Q: What does Boltzmann equation in r2SCAN give for HgGa2Se3 (space group Pmma) (temperature: 300, grain: 20)?
A: The mean lattice thermal conductivity at 300 K by the Boltzmann equation in r2SCAN is 0.85 W/(m K), the lattice thermal conductivity in its worst direction at 300 K by the Boltzmann equation in r2SCAN is 0.49 W/(m K), the ratio of the best direction's lattice thermal conductivity to the worst's at 300 K by the Boltzmann equation in r2SCAN is 2.67, the mean width of the phonons, as a share of their frequency, at 300 K by the Boltzmann equation in r2SCAN is 5.30 %, the share of the lattice thermal conductivity that is tunnelling between modes at 300 K by the Boltzmann equation in r2SCAN is 15.00 % and the mean lattice thermal conductivity in r2SCAN at 300 K in grains of 20 nm is 0.66 W/(m K).

Task: estimate the Boltzmann equation in r2SCAN result for NbBO4 (space group I41/amd) (temperature: 300, grain: 20).
Answer: mean lattice thermal conductivity at 300 K by the Boltzmann equation in r2SCAN 38.47 W/(m K), lattice thermal conductivity in its worst direction at 300 K by the Boltzmann equation in r2SCAN 34.59 W/(m K), ratio of the best direction's lattice thermal conductivity to the worst's at 300 K by the Boltzmann equation in r2SCAN 1.34, mean width of the phonons, as a share of their frequency, at 300 K by the Boltzmann equation in r2SCAN 0.65 %, share of the lattice thermal conductivity that is tunnelling between modes at 300 K by the Boltzmann equation in r2SCAN 1.21 % and mean lattice thermal conductivity in r2SCAN at 300 K in grains of 20 nm 9.8 W/(m K)

As measured, YVO4 (I41/amd) has a thermal conductivity of 7 W/(m K) (single crystal, along a, undoped, approximate literature average).
Q: What does Boltzmann equation in r2SCAN give for YVO4 (space group I41/amd) (temperature: 300)?
A: The mean lattice thermal conductivity at 300 K by the Boltzmann equation in r2SCAN is 9.13 W/(m K), the lattice thermal conductivity in its worst direction at 300 K by the Boltzmann equation in r2SCAN is 8.04 W/(m K), the ratio of the best direction's lattice thermal conductivity to the worst's at 300 K by the Boltzmann equation in r2SCAN is 1.41, the mean width of the phonons, as a share of their frequency, at 300 K by the Boltzmann equation in r2SCAN is 1.89 % and the share of the lattice thermal conductivity that is tunnelling between modes at 300 K by the Boltzmann equation in r2SCAN is 5.04 %.

Task: estimate the Boltzmann equation in r2SCAN result for Mg4TeSe2S (space group Pmn21) (temperature: 300).
Answer: mean lattice thermal conductivity at 300 K by the Boltzmann equation in r2SCAN 7.82 W/(m K), lattice thermal conductivity in its worst direction at 300 K by the Boltzmann equation in r2SCAN 6.99 W/(m K), ratio of the best direction's lattice thermal conductivity to the worst's at 300 K by the Boltzmann equation in r2SCAN 1.23, mean width of the phonons, as a share of their frequency, at 300 K by the Boltzmann equation in r2SCAN 0.90 % and share of the lattice thermal conductivity that is tunnelling between modes at 300 K by the Boltzmann equation in r2SCAN 1.36 %

Q: What does Boltzmann equation in r2SCAN give for Sr2EuNb4O8Te (space group P21/m) (temperature: 300) (remark: without scattering by spins)?
A: The mean lattice thermal conductivity at 300 K by the Boltzmann equation in r2SCAN is 8.77 W/(m K), the lattice thermal conductivity in r2SCAN at 300 K in the worst direction is 1.94 W/(m K) and the ratio of the lattice thermal conductivity in r2SCAN at 300 K in the best direction to that in the worst is 6.4.

Task: estimate the Boltzmann equation in r2SCAN result for CuSi2O5 (space group Pnnm) (temperature: 300) (remark: without scattering by spins).
Answer: mean lattice thermal conductivity at 300 K by the Boltzmann equation in r2SCAN 5.47 W/(m K), lattice thermal conductivity in its worst direction at 300 K by the Boltzmann equation in r2SCAN 1.46 W/(m K) and ratio of the best direction's lattice thermal conductivity to the worst's at 300 K by the Boltzmann equation in r2SCAN 7.57

Task: estimate the Boltzmann equation in r2SCAN+rVV10 result for zincblende BeTe (temperature: 300).
Answer: mean lattice thermal conductivity at 300 K by the Boltzmann equation in r2SCAN 83.42 W/(m K), lattice thermal conductivity in r2SCAN with dispersion forces at 300 K in the worst direction 83.4 W/(m K), ratio of the best direction's lattice thermal conductivity to the worst's at 300 K by the Boltzmann equation in r2SCAN 1.00, mean width of the phonons, as a share of their frequency, at 300 K by the Boltzmann equation in r2SCAN 0.20 % and share of the lattice thermal conductivity that is tunnelling between modes at 300 K by the Boltzmann equation in r2SCAN 0.26 %

Q: What does Boltzmann equation in r2SCAN+rVV10 give for In2SiTe (space group I-42d) (temperature: 300)?
A: The mean lattice thermal conductivity at 300 K by the Boltzmann equation in r2SCAN is 6.16 W/(m K), the lattice thermal conductivity in its worst direction at 300 K by the Boltzmann equation in r2SCAN is 5.48 W/(m K), the ratio of the best direction's lattice thermal conductivity to the worst's at 300 K by the Boltzmann equation in r2SCAN is 1.19, the mean width of the phonons, as a share of their frequency, at 300 K by the Boltzmann equation in r2SCAN is 0.75 % and the share of the lattice thermal conductivity that is tunnelling between modes at 300 K by the Boltzmann equation in r2SCAN is 1.44 %.

Q: What does Boltzmann equation in r2SCAN give for ordered Ga0.5Al1.5O3 (space group Cm) (temperature: 300, grain: 20)?
A: The mean lattice thermal conductivity at 300 K by the Boltzmann equation in r2SCAN is 21.90 W/(m K), the lattice thermal conductivity in its worst direction at 300 K by the Boltzmann equation in r2SCAN is 16.13 W/(m K), the ratio of the best direction's lattice thermal conductivity to the worst's at 300 K by the Boltzmann equation in r2SCAN is 1.81, the mean width of the phonons, as a share of their frequency, at 300 K by the Boltzmann equation in r2SCAN is 0.98 %, the share of the lattice thermal conductivity that is tunnelling between modes at 300 K by the Boltzmann equation in r2SCAN is 1.66 % and the mean lattice thermal conductivity in r2SCAN at 300 K in grains of 20 nm is 7.5 W/(m K).

Task: estimate the Boltzmann equation in r2SCAN result for AuGaO2 (space group R-3m) (temperature: 300).
Answer: mean lattice thermal conductivity at 300 K by the Boltzmann equation in r2SCAN 22.71 W/(m K), lattice thermal conductivity in its worst direction at 300 K by the Boltzmann equation in r2SCAN 20.09 W/(m K), ratio of the best direction's lattice thermal conductivity to the worst's at 300 K by the Boltzmann equation in r2SCAN 1.39, mean width of the phonons, as a share of their frequency, at 300 K by the Boltzmann equation in r2SCAN 1.39 % and share of the lattice thermal conductivity that is tunnelling between modes at 300 K by the Boltzmann equation in r2SCAN 0.71 %

Q: What does Boltzmann equation in r2SCAN give for Hf4Zr6Rh9AuSn2Bi8 (space group P-4) (temperature: 300)?
A: The mean lattice thermal conductivity at 300 K by the Boltzmann equation in r2SCAN is 6.08 W/(m K), the lattice thermal conductivity in its worst direction at 300 K by the Boltzmann equation in r2SCAN is 5.88 W/(m K), the ratio of the best direction's lattice thermal conductivity to the worst's at 300 K by the Boltzmann equation in r2SCAN is 1.10 and the mean width of the phonons, as a share of their frequency, at 300 K by the Boltzmann equation in r2SCAN is 0.62 %.

Q: What does Boltzmann equation in r2SCAN+rVV10 give for ZnTeO3 (space group Pbca) (temperature: 300)?
A: The mean lattice thermal conductivity at 300 K by the Boltzmann equation in r2SCAN is 1.95 W/(m K), the lattice thermal conductivity in its worst direction at 300 K by the Boltzmann equation in r2SCAN is 1.36 W/(m K), the ratio of the best direction's lattice thermal conductivity to the worst's at 300 K by the Boltzmann equation in r2SCAN is 1.77, the mean width of the phonons, as a share of their frequency, in r2SCAN with dispersion forces at 300 K is 3.5 % and the share of the lattice thermal conductivity that is tunnelling between modes in r2SCAN with dispersion forces at 300 K is 21 %.